Simulation summary

[r2SCAN] NiAl (P213): cell volume V (8 atoms) = 95.92 Å³
[Stillinger-Weber (force field)] CdSe (R3m): unit cell volume (hexagonal axes) = 498.3 Å³, number of atoms in the cell = 18
[r2SCAN+U] Sr2NiMnO6 (Fm-3m): cell volume V (40 atoms) = 451.6 Å³
[r2SCAN+rVV10] CdHgZn₂S₃Se (Cm, #8): cell volume V = 367.4 Å³, number of atoms in the cell = 16, volume per atom = 22.96 Å³
[r2SCAN] TiV4Al5 (P4/mmm): cell volume (Z = 1) = 147.6 Å³
[r2SCAN+D3(BJ)] Hf₂Sn₂S₃Te₄Se (Pm, #6): unit-cell volume = 339.6 Å³, number of formula units Z = 1
[LDA] La₃SnO (Pm3̄m, #221): unit cell volume = 123.8 Å³, number of formula units Z = 1
[r2SCAN+rVV10] Na3DyCl6 (P21/c): unit-cell volume = 485.0 Å³, number of atoms in the cell = 20
[MACE-MPA-0 (machine-learned potential)] Co₂AgAl (P4/mmm, #123): conventional cell volume (4 atoms) = 52.93 Å³
[SevenNet-l3i5+D3(BJ) (machine-learned potential)] Zr₂PtS₃Se₃ (P3m1, #156): unit cell volume (Z = 1) = 193.4 Å³, volume per atom = 21.49 Å³
[r2SCAN+rVV10] Tl₂HgCd₂Te₄ (C2/c, #15): conventional cell volume = 1166 Å³, number of atoms in the cell = 36
[PET-OMat-S+D3(BJ) (machine-learned potential)] MgY₂Se₄ (I4̄, #82): volume of the conventional unit cell = 439.4 Å³, number of atoms in the cell = 14
[PBEsol] LaMnFeIr2As12 (P-1): unit cell volume = 303.1 Å³, number of atoms in the cell = 17
[r2SCAN] Hf₂N₂S (P3̄m1, #164): unit cell volume (Z = 1) = 70.61 Å³
[r2SCAN] AcRu2Ga2 (I4/mmm): volume of the conventional unit cell = 196.7 Å³, number of atoms in the cell = 10
[r2SCAN] Sr₂HfNbO₆ (C2/m, #12): conventional cell volume (Z = 2) = 268.2 Å³